{"compound": "Ba3Si4P6", "space_group": "P21/m", "system": "holes", "method": "HSE06+SOC", "(PF/τ)_max (300 K) [×10¹⁰ W/(m K² s)]": 4.2, "(PF/τ)_max (600 K) [×10¹⁰ W/(m K² s)]": 12, "(PF/τ)_max (900 K) [×10¹⁰ W/(m K² s)]": 19}
{"compound": "Ba2OsH6", "space_group": "Fm-3m", "system": "electrons", "method": "r2SCAN+SOC", "(PF/τ)_max (300 K) [×10¹⁰ W/(m K² s)]": 35, "(PF/τ)_max (600 K) [×10¹⁰ W/(m K² s)]": 59, "(PF/τ)_max (900 K) [×10¹⁰ W/(m K² s)]": 77}
{"compound": "CuBiO₂", "space_group": "P2₁/m", "system": "holes in the valence band", "method": "r2SCAN+SOC", "remark": "The undoped crystal's own electrons and holes change the coefficient by 10 μV/K or more up to 10¹⁹ per cm³ at 900 K, and the second set's often at heavier doping and lower temperature too. Those values, of which some even have their sign reversed, hang on the gap, and on giving electrons and holes the same relaxation time. r2SCAN usually makes a gap too narrow. HSE06 gives these bands a gap of 1.75 eV", "(PF/τ)_max (300 K) [×10¹⁰ W/(m K² s)]": 18, "(PF/τ)_max (600 K) [×10¹⁰ W/(m K² s)]": 38, "(PF/τ)_max (900 K) [×10¹⁰ W/(m K² s)]": 45}
{"compound": "Sn₂BaS₃", "space_group": "P2₁/m", "system": "holes in the valence band", "method": "r2SCAN+SOC", "(PF/τ)_max (300 K) [×10¹⁰ W/(m K² s)]": 4.4, "(PF/τ)_max (600 K) [×10¹⁰ W/(m K² s)]": 8.6, "(PF/τ)_max (900 K) [×10¹⁰ W/(m K² s)]": 11}
{"compound": "wolframite InTaO4", "space_group": "P2/c", "system": "electrons", "method": "HSE06+SOC", "(PF/τ)_max (300 K) [×10¹⁰ W/(m K² s)]": 9.0, "(PF/τ)_max (600 K) [×10¹⁰ W/(m K² s)]": 28, "(PF/τ)_max (900 K) [×10¹⁰ W/(m K² s)]": 49}
{"compound": "La2HfN2Se2", "space_group": "I4/mmm", "system": "electrons", "method": "r2SCAN+SOC", "remark": "The undoped crystal's own electrons and holes change the coefficient by 10 μV/K or more up to 10¹⁸ per cm³ at 900 K, and the second set's often at heavier doping and lower temperature too. Those values hang on the gap, and on giving electrons and holes the same relaxation time. r2SCAN usually makes a gap too narrow. HSE06 gives these bands a gap of 1.59 eV", "peak τ-scaled power factor σS²/τ at 600 K under the constraint abs(S) ≥ 100 μV K⁻¹ [×10¹⁰ W/(m K² s)]": 17}
{"compound": "InZn₃CuS₅", "space_group": "P1", "system": "holes in the valence band", "method": "HSE06+SOC", "(PF/τ)_max (300 K) [×10¹⁰ W/(m K² s)]": 7.9, "(PF/τ)_max (600 K) [×10¹⁰ W/(m K² s)]": 20, "(PF/τ)_max (900 K) [×10¹⁰ W/(m K² s)]": 28}
{"compound": "Zr₂TeS₃", "space_group": "C2/m", "system": "n-type conduction", "method": "r2SCAN+SOC", "remark": "The undoped crystal's own electrons and holes change the coefficient by 10 μV/K or more up to 10¹⁹ per cm³ at 300 K, up to 10²⁰ at 600 K and up to 10²¹ at 900 K, and the second set's often at heavier doping and lower temperature too. Those values, of which some even have their sign reversed, hang on the gap, and on giving electrons and holes the same relaxation time. r2SCAN usually makes a gap too narrow. HSE06 gives these bands a gap of 0.39 eV", "(PF/τ)_max (300 K) [×10¹⁰ W/(m K² s)]": 16, "(PF/τ)_max (600 K) [×10¹⁰ W/(m K² s)]": 41, "(PF/τ)_max (900 K) [×10¹⁰ W/(m K² s)]": 53}